{"formula": "orthorhombic Hf-Zr-Rh-Cu compound HfZrRhCu", "sg": "No. 38", "xc": "r²SCAN", "plasma frequency [eV]": 3.10, "rms Fermi velocity [×10⁵ m/s]": 2.76, "resistivity times mean free path [×10⁻¹⁶ Ω m²]": 15.8, "lowest plasma frequency [eV]": 2.97, "highest plasma frequency [eV]": 3.27, "resistivity times mean free path along best axis [×10⁻¹⁶ Ω m²]": 14.6}
{"formula": "orthorhombic Sc-Ti-Ir compound ScTiIr", "sg": "No. 62", "xc": "r²SCAN", "plasma frequency [eV]": 2.69, "rms Fermi velocity [×10⁵ m/s]": 2.31, "resistivity times mean free path [×10⁻¹⁶ Ω m²]": 17.1, "lowest plasma frequency [eV]": 2.11, "highest plasma frequency [eV]": 3.18, "resistivity times mean free path along best axis [×10⁻¹⁶ Ω m²]": 13.0}